DFT results

compound  symmetry  functional  result
Pd4Mo  R-3m  r2SCAN  unit cell volume (hexagonal axes) 225.4 Å³; number of formula units Z 3; volume per atom 15.02 Å³
Ga5N3PAs  Imm2  HSE06  unit-cell volume (Z = 2) 297.1 Å³
Au3PdKC6N6  P312  BEEF-vdW  volume of the unit cell (Z = 1) 345.7 Å³; volume per atom 20.34 Å³
CuSnO2  P4mm  LDA  volume of the conventional unit cell 54.63 Å³; number of formula units Z 1
Zn3Ag4Tm2  C2/m  r2SCAN  conventional cell volume (18 atoms) 324.4 Å³
InTlF4  C2/c  r2SCAN  volume of the conventional unit cell 403.0 Å³; number of atoms in the cell 24; volume per atom 16.79 Å³
Ge2TeSe  R3m  PBE  conventional cell volume (hexagonal axes) 620.8 Å³; number of formula units Z 6
InAlLa2Se4  Pm  HSE06  conventional cell volume 204.6 Å³; number of formula units Z 1; volume per atom 25.58 Å³
Hg5S4Se  I-4m2  PET-OMat-S (machine-learned potential)  conventional cell volume 554.5 Å³; number of atoms in the cell 20
Na3BI6  C2/m  r2SCAN  conventional cell volume (40 atoms) 1555 Å³
galena (PbS)  -  LDA  unit cell volume 200.6 Å³; number of atoms in the cell 8; volume per atom 25.08 Å³
Sc3Ag4Si4  Immm  r2SCAN  conventional cell volume 396.9 Å³; number of atoms in the cell 22
BiAcCs2Te4  P2/m  revPBE0  conventional cell volume 359.0 Å³; number of formula units Z 1
Mg10O10S  P2  r²SCAN+rVV10  unit cell volume 634.4 Å³; number of formula units Z 3
Pd2TeCl2  C2/c  r²SCAN+rVV10  volume of the unit cell 469.2 Å³; number of atoms in the cell 20
In3Ga2Al4As9  Imm2  r2SCAN  conventional cell volume (36 atoms) 883.1 Å³
In2AsSb  P3m1  PBE  unit cell volume 132.0 Å³; number of atoms in the cell 4
SrMn4P6O24  P21  r²SCAN+U  cell volume (Z = 2) 865.9 Å³
Sc3SnN  Pm-3m  r2SCAN  volume of the conventional unit cell 87.80 Å³; number of atoms in the cell 5
Y2C3N6  C2/m  PET-MAD-S 1.6 (machine-learned potential)  unit cell volume (22 atoms) 281.4 Å³
KPS3  Immm  SevenNet-l3i5 (machine-learned potential)  unit cell volume (20 atoms) 567.4 Å³; volume per atom 28.37 Å³
orthorhombic LaScO3  Pnma  r²SCAN+D3(BJ)-ATM  conventional cell volume (20 atoms) 264.6 Å³
EuAl4  I4/mmm  MACE-MPA-0 (machine-learned potential)  conventional cell volume (Z = 2) 208.8 Å³
Zn15Mg16KTe31Br  Cm  HSEsol  unit-cell volume (128 atoms) 3972 Å³
TiNH  F-43m  LDA  cell volume V (Z = 4) 97.17 Å³
CdBe3S3Se  Pmm2  MACE-MPA-0 (machine-learned potential)  volume of the unit cell 142.2 Å³; number of formula units Z 1
anatase-type SnO2  I41/amd  PBE  volume of the unit cell 175.7 Å³; number of atoms in the cell 12
Pd2S3Cl  C2/m  rev-vdW-DF2  unit cell volume 473.8 Å³; number of formula units Z 4
LaYO2H2  P4/nmm  PBE  unit cell volume (Z = 4) 337.6 Å³
Li3HF2  P-3m1  LDA  unit cell volume 45.11 Å³; number of atoms in the cell 6
SnSi2O6  C2  PBE  cell volume V (Z = 2) 267.9 Å³
CaHfSb2  R-3m  r2SCAN  cell volume V (hexagonal axes, Z = 3) 336.0 Å³; volume per atom 28.00 Å³